Simulation summary

r2SCAN meta-GGA gives the (2 1 1) surface plane of La-Ni-Zn compound La12Ni6Zn (space group Im-3) (spin polarization neglected) a surface energy per unit area of 0.86 J m-2.
r2SCAN meta-GGA gives the (2 0 -1) surface plane of Sr-Cu-Ga compound Sr3Cu2Ga4 (space group C2/m) (terminated by a half layer of Sr, with Cu beneath) a mean tensile surface stress (τ11 + τ22)/2 of -0.2 N/m.